Calculated properties

When Ni2In-type Zr2Al is calculated with EAM (force field), the volume of the unit cell is 131.2 Å³ and the number of atoms in the cell is 6.
We ran r²SCAN+U+rVV10 on CrGe2F6 in C2/c and found that its volume of the unit cell (36 atoms) is 508.3 Å³.